First-principles data

Na3LiU2Te6 (#12) was studied in r2SCAN+rVV10 shifted to the HSE06 gap, where its onset of direct absorption at 10 per μm equals 1.58 eV and its efficiency of an ideal solar cell 0.5 μm thick by direct absorption equals 29.5 %. Within r²SCAN, TiGaAl2 (#123) is found to have a permittivity at 633 nm (ε1) of 5.9 and a permittivity at 633 nm (ε2) of 15. TaV3Mn4 (#47) was studied in r²SCAN, where its resistivity times mean free path along worst axis equals 13.0 ×10⁻¹⁶ Ω m² and its spin polarisation of current equals 16 %. Within r2SCAN+rVV10 with HSE06 band edges, an antimony-on-germanium substitution in Ba2GeTe2Se2 (#11) is found to have an emission width at 300 K (hole capture at charge -1) of 0.30 eV. Within r²SCAN, a vacancy of O next to a vacancy of Si in HfSiO4 (I41/amd) (remark: the host may rearrange around v_O–v_Si(+1); v_O–v_Si can rearrange into a lower defect) is found to have a transition level above valence band (+1/-2) of 1.62 eV. Within r²SCAN, Sn2IF3 (#20) is found to have an electron Frohlich coupling of 3.14, an electron polaron binding of 86 meV, an electron polaron mass of 0.97 m_e, a hole Frohlich coupling of 3.96, a hole polaron binding of 109 meV and a hole polaron mass of 2.1 m_e. LuWO4 (#13) (evaluated at temperature T = 300 K) was studied in r2SCAN+U, where its cubic forces at classical thermal displacements percent of harmonic equals 14, its four phonon percent of heat carrying phonons scattering equals 4 and its tunnelling percent of conductivity equals 5. YCuZn6 (#166) was studied in r²SCAN, where its interband ε2 (0.5 eV) equals 77, its interband ε2 (0.75 eV) equals 72, its interband ε2 (1 eV) equals 66, its interband ε2 (1.25 eV) equals 37, its interband ε2 (1.5 eV) equals 23 and its interband ε2 (2 eV) equals 12. Within r²SCAN, a selenium-on-phosphorus substitution in YNiP2 (#119) (site fraction 1/18) is found to have a density of states within about 0.4 eV of the Fermi level of 0.301 states/eV per atom. zinc-blende SiSn (ε_biax = +1.5% in the (111) plane, all other strains zero) was studied in r²SCAN (remark: without LO-TO splitting), where its top optical phonon equals 342 cm⁻¹. Ag2MgGeSe4 (#82) was studied in r2SCAN+rVV10, where its bulk modulus equals 53 GPa. a MgGa2SnAs4(101) slab (#121) (terminated by a half layer of As, with Mg beneath and, on the other side, terminated by a half layer of As, with Ga, As and Sn beneath) was studied in r2SCAN+rVV10, where its mean surface energy equals 1.01 J/m² and its mean tensile surface stress averaged over directions equals 1.2 N/m.